Q: What does RPA+ on HSE06's orbitals give for interstitial Li diffusion in Ga$_2$O$_3$ (β-phase, charge state +1) (remark: this method missed its lab check)?
A: The migration barrier along [0 1 0] is 0.35 eV.